Calculated properties

* BeAs2 in P21/c: r²SCAN with spin–orbit coupling (remark: The undoped crystal's own electrons and holes change the coefficient by 10 μV/K or more up to 10¹⁸ per cm³ at 900 K, and the second set's often at heavier doping and lower temperature too. Those values hang on the gap, and on giving electrons and holes the same relaxation time. r2SCAN usually makes a gap too narrow. HSE06 gives these bands a gap of 1.40 eV) σ/τ in the direction of maximum conductivity at zero doping and T = 600 K 0.0017 ×10¹⁸ per Ω m s, σ/τ in the direction of maximum conductivity at zero doping and T = 900 K 0.074 ×10¹⁸ per Ω m s, σ2/τ (undoped, 600 K) 0.00045 ×10¹⁸ per Ω m s, σ2/τ (undoped, 900 K) 0.019 ×10¹⁸ per Ω m s, relaxation-time-normalized conductivity at 600 K (undoped, third-highest principal value) 0.00014 ×10¹⁸ per Ω m s, relaxation-time-normalized conductivity at 900 K (undoped, third-highest principal value) 0.0066 ×10¹⁸ per Ω m s
* BaSiO3 in P212121, no. 19: r2SCAN hole effective mass in the Fröhlich model 10 mₑ, Frohlich mass (electron) 0.44 mₑ
* Sc4InGeN2 in P-6m2, no. 187: r2SCAN imaginary dielectric function ε2 (interband only) at 0.5 eV 26, imaginary dielectric function ε2 (interband only) at 0.75 eV 18, imaginary dielectric function ε2 (interband only) at 1 eV 29, imaginary dielectric function ε2 (interband only) at 1.25 eV 38, imaginary dielectric function ε2 (interband only) at 1.5 eV 19, imaginary dielectric function ε2 (interband only) at 2 eV 12
* NiFeGaO4 in Imma: HSE06 calculated lowest direct bandgap 3.23 eV
* La4Zr3O12 in P-1, no. 2: r2SCAN phonon cut-off frequency ν_max 703 1/cm, first moment of the normalized phonon density of states 308 1/cm, Debye temperature ΘD based on the mean phonon frequency ⟨ω⟩ 591 K, largest phonon band gap 0 1/cm, ZPE 57.3 meV/atom, constant-volume specific heat capacity at 298 K 0.378 kJ/(kg K)
* Ra2LaSbO6 in R-3, no. 148, in the Ra2LaBiO6 lattice: SOGGA lowest optical-branch frequency at the BZ center (negative for an imaginary mode) 32.56 1/cm, direction-averaged optical dielectric constant 4.476, direction-averaged n(0) 2.116, birefringence n∥ − n⊥ relative to the optic axis -0.005
* Mg9InGa2 in P4/mmm, no. 123: r2SCAN formation energy -0.09 eV atom⁻¹
* TaNb2Mo2 in Cmcm, no. 63: Eliashberg theory (on r²SCAN's linear response, with PBEsol's spin-orbit correction) linear specific heat coefficient γel (r2SCAN, incl. any SOC correction) 13.70 mJ/(mol K²), anisotropic Eliashberg Tc (r2SCAN, with any spin-orbit correction) 1.7 K, electron-phonon coupling constant 0.52, isotropic Migdal–Eliashberg critical temperature 1.3 K, defect-free London length λL calculated with r2SCAN, including the spin-orbit correction if any 36 nm, r2SCAN superconducting coherence length in the clean limit, including any spin-orbit correction 428 nm
* Th2Hf3 in Pbcm: r2SCAN calculated band-gap energy 0.00 eV
* Ga(NO2)(NO3)4 in I-4, no. 82: DD-RSH-CAM with spin-orbit coupling calculated Eg^dir − Eg (DD-RSH-CAM) 0.03 eV
* Pd5AuTe in P4/mmm, no. 123: r2SCAN L* 82, CIELAB a* (+ red, − green) 1, colour coordinate b* 2, chroma in the CIE L*a*b* colour space 2
* MnS2 in R-3m, sheet, 1 layer: r²SCAN+rVV10 net spin moment 1.00 μB per atom